DFT results

With r2SCAN+rVV10, we obtain for barium iridium platinum nitride (Ba₂IrPtN) (P4/mmm) an energy above the convex hull of 76 meV per atom, a cohesive energy (E_coh) of 5.29 eV/atom, a DOS at the Fermi level of 0.20 per eV per atom, a Sommerfeld constant without mass enhancement of 2.40 mJ/(mol K²), a density ρ of 9.34 g/cm3 and an E_form (SOC) of -0.663 eV/atom.